r2SCAN+rVV10 predicts that Ag2BaSiSe3S [P1] has a vibrational contribution to the free energy at 50 K of 27 meV per atom, a vibrational contribution to the free energy at 100 K of 21 meV per atom, a vibrational contribution to the free energy at 298 K of -43 meV per atom, a vibrational contribution to the free energy at 600 K of -198 meV per atom and a vibrational contribution to the free energy at 1000 K of -464 meV per atom.